Calculated properties

At the r²SCAN+rVV10 level, C24H20BrNO3 (P1, No. 1) shows an average C Bader charge of 0.15 e, an average H Bader charge of 0.06 e, an average O Bader charge of -1.20 e, an average N Bader charge of -1.23 e and an average Br Bader charge of -0.09 e. At the r²SCAN with HSE06 band edges level, Co on Si's site in 2H-SiC (P63mc) shows a zero-phonon line for hole capture in charge state -1 of 1.66 eV, a structural relaxation energy after a defect of charge -1 captures a hole of 0.29 eV, a ⟨ħω⟩ (h⁺ capture, initial q = -1) of 79 meV, a lower bound on the Huang–Rhys factor S for hole capture in charge state -1 of 3.7, a classical nonradiative hole-trapping barrier (defect charge -1 before capture) of 1.60 eV and a photoluminescence peak energy for radiative recombination of a valence-band hole with the defect in charge state -1 of 1.36 eV. According to r²SCAN+rVV10, C8H6ClNO2 (P212121) has a calculated band gap of 3.4 eV. According to DFT (r2SCAN), Ca2ScAg2 (P4/mbm, No. 127) has an average Ca Bader charge of 1.33 e, an average Sc Bader charge of 0.72 e and an average Ag Bader charge of -1.68 e. According to r²SCAN+rVV10, amorphous Ge49Sb18Se33 (remark: a learned potential made the glass) has a density of 5.14 g/cm³. At the r²SCAN+rVV10 with HSE06 band edges level, phosphorus-site carbon (CP) in ordered In0.875Ga0.125P (F-43m, No. 216) (site 16e at 0.88 0.88 0.88, in the growth that favours it most) shows a defect formation energy at mid-gap of 2.24 eV. According to DFT (r2SCAN), the Er/GaSb(110) interface has an interfacial energy of -2.46 J m-2. According to r²SCAN+rVV10 with HSE06 band edges, selenium-site oxygen (OSe) in indium(III) selenide (In2Se3) (Cc, No. 9) (site 4a at 0.14 0.27 0.9, in the growth that favours it most) has a formation energy (charge 0, Fermi level at VBM) of 0.95 eV and a formation energy (charge -1, Fermi level at VBM) of 3.06 eV.